GeS₂ (#14) | LDA | unit cell volume 267.1 Å³ | number of atoms in the cell 12